Calculated properties

According to DFT (PBE), chromium cobalt boride (CrCoB2) in Pnma, no. 62 has a total magnetic moment per atom of 0.00 Bohr magnetons per atom.
At the r2SCAN+D4 level, chalcostibite CuSbS2 in Pnma, no. 62 shows a ρ of 5.04 g cm⁻³ and an E_hull (compound itself excluded from the hull) of 3 meV/atom. Experiment gives it a density of 4.98 g/cm³ (orthorhombic).